| formula | space group | system | theory | remark | mobility μp of holes in the photodiode material [cm²/Vs] |
|---|---|---|---|---|---|
| Sc4C3 | I-43d, cubic | wavelength: 850, thickness: 800, diameter: 10, bias: 2.8, gap: HSE06, bands: hse06, electron mobility: 120 | AMSET (on HSE06's bands) | with an input set by hand | 736.9 |